Computed values

Ni3Si2 [No. 43] | r2SCAN | unscreened Drude plasma frequency ħω_p: 3.25 eV | minimum unscreened ħω_p over polarizations: 2.74 eV | lowest plasmon energy ħω_pl: 20.93 eV | α_s (opaque sample): 44 % | fraction of daylight transmitted by a 10-nm-thick film: 24 % | width of the hyperbolic region: 0.00 eV
TmTiGe [No. 129] | r2SCAN | unscreened Drude plasma frequency ħω_p: 2.82 eV | minimum unscreened ħω_p over polarizations: 1.60 eV | lowest plasmon energy ħω_pl: 16.02 eV | α_s (opaque sample): 52 % | fraction of daylight transmitted by a 10-nm-thick film: 24 % | width of the hyperbolic region: 0.00 eV